formula; symmetry; system; theory; remark; result
tetragonal C2La; I4/mmm, tetragonal; +2% [110] uniaxial strain, lateral dimensions fixed; PBEsol; -; "nearest-neighbor distance averaged over all atoms 1.735 angstrom; shortest bond length from La to its first coordination sphere 2.617 angstrom; longest La–X distance (X = first-shell neighbor) 2.880 angstrom"
cubic magnesium silicide (Mg2Si); Fm-3m, cubic; +3% [001] uniaxial strain, lateral dimensions fixed; PBEsol; -; "nearest-neighbor distance averaged over all atoms 2.766 angstrom; shortest bond length from Si to its first coordination sphere 2.766 angstrom; longest Si–X distance (X = first-shell neighbor) 2.766 angstrom"
Sn3SeTe2; P-3m1; -2.25% biaxial strain in the (0001) plane, other dimensions held; PBEsol; -; "nearest-neighbor distance averaged over all atoms 3.019 angstrom; shortest bond length from Te to its first coordination sphere 3.086 angstrom; longest Te–X distance (X = first-shell neighbor) 3.090 angstrom"
orthorhombic AsGa3PSb; Imm2, orthorhombic; (001) plane strained biaxially by +1%, remaining dimensions unchanged; PBEsol; -; "nearest-neighbor distance averaged over all atoms 2.472 angstrom; shortest bond length from Ga to its first coordination sphere 2.424 angstrom; longest Ga–X distance (X = first-shell neighbor) 2.605 angstrom"
NaNCO; R3m; +2% biaxial strain in the (11-20) plane, other dimensions held; r2SCAN; -; "nearest-neighbor distance averaged over all atoms 1.513 angstrom; shortest bond length from Na to its first coordination sphere 2.452 angstrom; longest Na–X distance (X = first-shell neighbor) 2.526 angstrom"
NaTiO2; R-3m; on the lattice of NaScO2; PBEsol; -; "nearest-neighbor distance averaged over all atoms 2.193 angstrom; average distance from the Ti site to its 6 nearest neighbors 2.107 angstrom"
In6SbAs2P3; P31m; (10-10) surface, 6.5 Å film; r2SCAN; -; "nearest-neighbor distance averaged over all atoms 2.570 angstrom; film thickness measured between the outermost atomic centers 4.846 angstrom; minimum distance between any two atoms 2.499 angstrom"
tetragonal titanium hafnium carbide (TiHfC2); I41/amd, tetragonal; using the TiTaC2 cell parameters; PBEsol; -; "nearest-neighbor distance averaged over all atoms 2.155 angstrom; average distance from the Hf site to its 6 nearest neighbors 2.201 angstrom"
WMoSi4; -; (100) film, about 8 Å thick ({001} on the underlying tetragonal axes), with Al for the outermost Si; PBE; -; "nearest-neighbor distance averaged over all atoms 2.604 angstrom; thickness between the outermost atoms 6.608 angstrom; shortest interatomic distance between a substituted site and the remainder of the film 2.628 angstrom"
tetragonal lithium thallium oxide (LiTlO2); I41/amd, tetragonal; using the LiScO2 cell parameters; r2SCAN; -; "nearest-neighbor distance averaged over all atoms 2.097 angstrom; average distance from the Tl site to its 6 nearest neighbors 2.199 angstrom"
monoclinic palladium titanium molybdenum sulfide (PdTiMoS6); Cm, monoclinic; sheet, 2 layers thick; PBE+D3(BJ); -; "nearest-neighbor distance averaged over all atoms 2.383 angstrom; thickness between the outermost atoms 9.264 angstrom; mean interlayer d-spacing 5.624 angstrom"
rhombohedral gallium sulfide (GaS); R-3m, rhombohedral; sheet, 2 layers thick; PBE+D3(BJ); -; "nearest-neighbor distance averaged over all atoms 2.359 angstrom; thickness between the outermost atoms 12.37 angstrom; mean interlayer d-spacing 7.714 angstrom"
monoclinic zirconium titanium oxide (ZrTiO4); P21, monoclinic; (001) slab, film 5.1 angstroms in thickness; r2SCAN; -; "nearest-neighbor distance averaged over all atoms 1.942 angstrom; film thickness measured between the outermost atomic centers 4.398 angstrom; minimum distance between any two atoms 1.901 angstrom"
tetragonal molybdenum gallium arsenide (MoGaAs); I4mm, tetragonal; (100) slab, film 4.9 angstroms in thickness; PBEsol; -; "nearest-neighbor distance averaged over all atoms 2.520 angstrom; film thickness measured between the outermost atomic centers 4.121 angstrom; minimum distance between any two atoms 2.291 angstrom"
Pt2La; Fd-3m; on the lattice of Mg2La; PBEsol; -; "nearest-neighbor distance averaged over all atoms 3.245 angstrom; average distance from the Pt site to its 6 nearest neighbors 3.068 angstrom"
trigonal scandium gallium nitride (ScGaN2); P3m1, trigonal; using the ScInN2 cell parameters; PBEsol; -; "nearest-neighbor distance averaged over all atoms 2.071 angstrom; average distance from the Ga site to its 4 nearest neighbors 2.101 angstrom"
hexagonal intermetallic Ru3Pt; P-6m2, hexagonal; using the Ru3Cu cell parameters; PBEsol; -; "nearest-neighbor distance averaged over all atoms 2.575 angstrom; average distance from the Pt site to its 12 nearest neighbors 2.678 angstrom"
hexagonal intermetallic LaPt5; P6/mmm, hexagonal; using the LaZn5 cell parameters; PBEsol; -; "nearest-neighbor distance averaged over all atoms 2.688 angstrom; average distance from the Pt site to the atoms in its nearest-neighbour shell 2.631 angstrom"
trigonal BaGaGeH; P3m1, trigonal; -; r2SCAN; doubtful; nearest-neighbor distance averaged over all atoms 2.144 angstrom
AuCd; Pmma; on the lattice of MgCd; PBEsol; -; "nearest-neighbor distance averaged over all atoms 2.992 angstrom; average distance from the Au site to its 12 nearest neighbors 3.073 angstrom"
hexagonal LiO; P63/mmc, hexagonal; (11-20) plane strained biaxially by +3%, remaining dimensions unchanged; PBEsol; -; "nearest-neighbor distance averaged over all atoms 1.801 angstrom; shortest bond length from Li to its first coordination sphere 1.981 angstrom; longest Li–X distance (X = first-shell neighbor) 2.227 angstrom"
cubic intermetallic HfNi5; F-43m, cubic; under +1.5% shear between [110] and [001]; PBEsol; -; "nearest-neighbor distance averaged over all atoms 2.438 angstrom; shortest bond length from Hf to its first coordination sphere 2.717 angstrom; longest Hf–X distance (X = first-shell neighbor) 2.868 angstrom"
LaCu2Ge2; I4/mmm; (100) surface, 8.4 Å film; PBEsol; -; "nearest-neighbor distance averaged over all atoms 2.550 angstrom; film thickness measured between the outermost atomic centers 6.592 angstrom; minimum distance between any two atoms 2.381 angstrom"
Al3P2As; P3m1; +6.75% shear strain between [1-100] and [11-20]; LDA; -; "nearest-neighbor distance averaged over all atoms 2.354 angstrom; shortest bond length from P to its first coordination sphere 2.346 angstrom; longest P–X distance (X = first-shell neighbor) 2.398 angstrom"
rhombohedral AsBeK4P(11-20) surface; R3m, rhombohedral; film 14.2 angstroms in thickness; PBE; -; "nearest-neighbor distance averaged over all atoms 2.720 angstrom; film thickness measured between the outermost atomic centers 11.57 angstrom; minimum distance between any two atoms 1.992 angstrom"
TiFe; Pm-3m; on the lattice of TiRu; PBEsol; -; "nearest-neighbor distance averaged over all atoms 2.637 angstrom; average distance from the Fe site to its 8 nearest neighbors 2.637 angstrom"
Ag3AsO3; R3c; +2% biaxial strain in the (0001) plane, other dimensions held; PBEsol; -; "nearest-neighbor distance averaged over all atoms 1.980 angstrom; shortest bond length from Ag to its first coordination sphere 2.240 angstrom; longest Ag–X distance (X = first-shell neighbor) 2.609 angstrom"
rhombohedral AsClNaTi(11-20) surface; R3m, rhombohedral; film 7.0 angstroms in thickness; LDA; -; "nearest-neighbor distance averaged over all atoms 2.565 angstrom; film thickness measured between the outermost atomic centers 7.248 angstrom; minimum distance between any two atoms 2.438 angstrom"
rhombohedral Co3GeNiSi3; R3, rhombohedral; under +0.75% shear between [11-20] and [1-100]; PBEsol; -; "nearest-neighbor distance averaged over all atoms 2.315 angstrom; shortest bond length from Co to its first coordination sphere 2.295 angstrom; longest Co–X distance (X = first-shell neighbor) 2.781 angstrom"
hexagonal molybdenum phosphide (MoP); P-6m2, hexagonal; +1.6% [0001] uniaxial strain, lateral dimensions fixed; PBEsol; -; "nearest-neighbor distance averaged over all atoms 2.455 angstrom; shortest bond length from P to its first coordination sphere 2.455 angstrom; longest P–X distance (X = first-shell neighbor) 2.455 angstrom"
rock-salt HfC; Fm-3m; +3% shear strain between [001] and [110]; PBEsol; -; "nearest-neighbor distance averaged over all atoms 2.304 angstrom; shortest bond length from Hf to its first coordination sphere 2.304 angstrom; longest Hf–X distance (X = first-shell neighbor) 2.304 angstrom"
KYS2; R-3m; (11-20) surface, 4.1 Å film; r2SCAN; -; "nearest-neighbor distance averaged over all atoms 2.734 angstrom; film thickness measured between the outermost atomic centers 2.353 angstrom; minimum distance between any two atoms 2.582 angstrom"